DFT results

Q: What does r²SCAN+SOC give for CuInGeSe4 in I-4 (remark: The undoped crystal's own electrons and holes change the coefficient by 10 μV/K or more up to 10¹⁸ per cm³ at 900 K, and the second set's often at heavier doping and lower temperature too. Those values hang on the gap, and on giving electrons and holes the same relaxation time. r2SCAN usually makes a gap too narrow. HSE06 gives these bands a gap of 1.64 eV)?
A: The intrinsic conductivity normalised by the relaxation time τ at 600 K is 0.00024 ×10¹⁸ per Ω m s and the intrinsic conductivity normalised by the relaxation time τ at 900 K is 0.013 ×10¹⁸ per Ω m s.

Q: What does r²SCAN+SOC give for Ba1 Mg1 Sb2 Sn1 in Cmc21, No. 36 (remark: The undoped crystal's own electrons and holes change the coefficient by 10 μV/K or more up to 10²¹ per cm³ at 300 K, up to 10²¹ at 600 K and up to 10²¹ at 900 K, and the second set's often at heavier doping and lower temperature too. Those values, of which some even have their sign reversed, hang on the overlap, and on giving electrons and holes the same relaxation time. r2SCAN can close a real gap. HSE06 gives these bands no gap)?
A: The intrinsic c-axis conductivity normalised by the relaxation time τ at 300 K is 37 ×10¹⁸ per Ω m s, the intrinsic c-axis conductivity normalised by the relaxation time τ at 600 K is 38 ×10¹⁸ per Ω m s and the intrinsic c-axis conductivity normalised by the relaxation time τ at 900 K is 39 ×10¹⁸ per Ω m s.